Computed values

Within r2SCAN meta-GGA, ZnSbF5 in #9 is found to have a m_e* along b of 0.54 m0, an electron effective mass at 12° from the normal to the bc plane of 0.95 m0 and an electron effective mass along a direction 12° from [001] of 1.4 m0. Within r2SCAN+rVV10, C2H8Ag2ClN5O3S2 in #2 is found to have an electron effective mass at 4° from the b axis of 7.0 m0 and a conduction-band effective mass at 16° from the normal to the (001) plane of 40 m0. Within r2SCAN meta-GGA, Pu2Ba3LiO9 in #8 is found to have a conduction-band effective mass at 3° from the normal to the (001) plane of 12 m0, an electron m* at 3° relative to the a axis of 19 m0 and a m_e* along b of 41 m0. PdNa6F12 in #2 was studied in r2SCAN meta-GGA, where its electron effective mass along an axis tilted 14 degrees from [011] equals 37 m0. Within r2SCAN+rVV10, CaBrCl in #11 is found to have an electron effective mass along a direction 17° from [001] of 0.75 m0, a m_e* along b of 0.87 m0 and an electron effective mass at 17° from the normal to the bc plane of 1.2 m0. TaLaO4 in #14 was studied in r2SCAN meta-GGA, where its c-axis electron effective mass equals 0.35 m0 and its m_e* along b equals 0.73 m0. RbLi(BH4)2 in Cmc21 was studied in r2SCAN meta-GGA, where its m_e* along b equals 0.48 m0, its electron effective mass along the a axis equals 0.54 m0 and its c-axis electron effective mass equals 1.2 m0. CuFeF6 in R-3 was studied in r2SCAN+U, where its effective mass of electrons in the (001) plane equals 4.7 m0 and its c-axis electron effective mass equals 2.4 m0. TlAg2AsS4 in I222 was studied in r2SCAN meta-GGA, where its c-axis electron effective mass equals 0.68 m0, its m_e* along b equals 1.5 m0 and its electron effective mass along the a axis equals 2.0 m0. Cs2Sb4O11 in #12 was studied in r2SCAN meta-GGA, where its electron effective mass along an axis tilted 23 degrees from [101] equals 0.36 m0, its m_e* along b equals 0.38 m0 and its electron effective mass along an axis tilted 27 degrees from [10−1] equals 0.45 m0. C6H16Br4N2Pb in #14 was studied in r2SCAN+rVV10, where its m_e* along b equals 0.33 m0 and its c-axis electron effective mass equals 0.36 m0. Within r2SCAN+rVV10, Y2LiRbSe4 in #63 is found to have an electron effective mass along the a axis of 0.28 m0, a m_e* along b of 0.77 m0 and a c-axis electron effective mass of 1.8 m0. CsLiS in P4/nmm was studied in r2SCAN+rVV10, where its effective mass of electrons in the (001) plane equals 0.48 m0. Within r2SCAN meta-GGA, CoCuSiS4 in #74 is found to have a c-axis electron effective mass of 0.69 m0, a m_e* along b of 0.79 m0 and an electron effective mass along the a axis of 0.87 m0. Cs2Ag2Ni(SCN)6·2H2O in P21/c was studied in r2SCAN+rVV10, where its conduction-band effective mass at 4° from the normal to the (001) plane equals 28 m0. Within r2SCAN+rVV10, C14H4Br10 in #2 is found to have an electron effective mass along an axis tilted 13 degrees from [11−1] of 0.39 m0, an electron effective mass along an axis tilted 20 degrees from [111] of 0.64 m0 and an electron m* at 18° relative to the a axis of 6.0 m0.